[r2SCAN+rVV10] C6H4O2NCl (space group P-1): energy above hull (E_hull) = 287 meV/atom, cohesion energy = 5.13 eV per atom, mass density = 1.76 g cm⁻³
[r2SCAN+U] Ca2Fe3O8 (space group P-1): shear elastic modulus = 43.6 GPa, elastic modulus (E) = 116 GPa, Poisson's ratio ν = 0.33, mass density = 3.97 g cm⁻³, modulus of hydrostatic compression = 109 GPa, universal anisotropy index A^U = 1.5